Calculated properties

HSE06+D3 run on SnPbTeSe in R3m, rhombohedral finished: net magnetic moment μ = 0.00 μB/atom
r2SCAN meta-GGA run on YZnF5 in C2/c, at 300 K finished: lattice contribution to the thermal conductivity along a within one grain of size 100 nm = 3.3 W m⁻¹ K⁻¹, phonon thermal conductivity in the b direction inside one 100 nm grain = 1.8 W m⁻¹ K⁻¹, c-axis lattice thermal conductivity of a single 100 nm grain = 2.3 W m⁻¹ K⁻¹
r2SCAN meta-GGA run on VCuF6 in P-1, triclinic finished: C45 = -2.1 GPa, C46 = 7.1 GPa, C56 = -25.5 GPa
HSE06 hybrid DFT run on Au5Cr in Cmmm, orthorhombic finished: mean density of states in a window of roughly ±0.4 eV centred on E_F = 0.218 states/eV per atom, largest atomic spin magnetic moment = 4.122 μ_B
r2SCAN+rVV10 run on PbGe3Se4 in R3m, rhombohedral finished: E_f = -0.27 eV/atom
HSE06 hybrid DFT run on Fe2AsS3 in Pm, monoclinic finished: computed energy gap = 0.07 eV
r2SCAN+U run on MoBO3 in P6_322, hexagonal finished: largest atom-resolved magnetic moment = 1.82 μ_B, saturation magnetization = 0.00 T, energy of the lowest non-ferromagnetic order relative to the ferromagnetic state = -5 meV per magnetic atom
HSE06 hybrid DFT run on ordered Hf0.75Ti0.25RhAs in P-43m, cubic finished: lowest ω_opt(Γ) (< 0 if imaginary) = 115.8 cm-1